First-principles data

According to DFT (r2SCAN), the (11-20) Y2ScAlO6 surface (No. 148) (8.2 Å thick film) has a surface electron affinity of 2.11 eV.
At the hybrid DFT (HSE06) level, the (100) surface of Hg2CdSeS2 (Cmc21) (ending in HgS over CdSe, from the bulk band edges) shows a surface electron affinity of 4.67 eV.
At the hybrid DFT (HSE06) level, the (11-1) monoclinic Ag2CO3 surface (top layer Ag, then 2 O, from the bulk band edges) shows a surface electron affinity of 4.05 eV.
At the hybrid DFT (HSE06) level, the (010) BaLaBi2S6 surface (No. 14) (top layer BaS, then BaS, from the bulk band edges) shows a surface electron affinity of 3.02 eV.
According to DFT (r2SCAN), the (11-20) surface of Tl3PO4 (P63) (ending in Tl over Tl, from the bulk band edges) has a surface electron affinity of 2.24 eV.
According to DFT (r2SCAN), the (010) delta-Y2Si2O7 surface (No. 62) (top layer Y, then 2 O, from the bulk band edges) has a surface electron affinity of -1.44 eV.
At the hybrid DFT (HSE06) level, the (001) AsSe2 surface (No. 5) (top layer Se, then Se and As, from the bulk band edges) shows a surface electron affinity of 3.71 eV.
According to r²SCAN+rVV10, the (0001) SnGeO3 surface (No. 148) (top layer Sn, then 3 O, from the bulk band edges) has a surface electron affinity of 2.69 eV.
According to r²SCAN+U, the (001) AgMnPO4 surface (No. 2) (top layer O, then P, from the bulk band edges) has a surface electron affinity of 4.40 eV.
At the r²SCAN+rVV10 level, the (001) MgHf2O5 surface (No. 63) (10.4 Å thick film) shows a surface electron affinity of 1.55 eV.
According to r²SCAN+rVV10, the (11-1) surface of Cu2HgSiTe3S (Cm) (ending in half a plane of Hg over S, from the bulk band edges) has a surface electron affinity of 4.46 eV.
According to hybrid DFT (HSE06), the (100) Cs2GeF2Cl4 surface (No. 139) (3.5 Å thick film) has a surface electron affinity of 2.33 eV.
According to hybrid DFT (HSE06), the (001) NiV2Te2O10 surface (No. 2) (top layer O, then O and V, from the bulk band edges) has a surface electron affinity of 4.02 eV.
According to hybrid DFT (HSE06), the (101) Zn2OSe surface (No. 122) (top layer a half-occupied layer of Zn, then Se, from the bulk band edges) has a surface electron affinity of 4.60 eV.
According to hybrid DFT (HSE06), the (011) surface of CaSnO3 (Cmcm) (ending in O over O and O, from the bulk band edges) has a surface electron affinity of 4.10 eV.
At the MS-PBEl level, the (010) ordered GeS0.4Se0.2Te0.4 surface (No. 8) (5.9 Å thick film) shows a surface electron affinity of 4.46 eV.
According to r²SCAN+rVV10, the (001) C13H11CdCl2NO5 surface (No. 4) (top layer Cl, then Cl and Cd, from the bulk band edges) has a surface electron affinity of 4.60 eV.
In experiments on La2O3 (P-3m1), the surface electron affinity is 1.9 eV. At the hybrid DFT (HSE06) level, the (110) bixbyite La2O3 surface (top layer LaO2, then O, from the bulk band edges) shows a surface electron affinity of 0.19 eV.
At the hybrid DFT (HSE06) level, the (001) AuInTe2 surface (No. 121) (13.8 Å thick film) shows a surface electron affinity of 3.98 eV.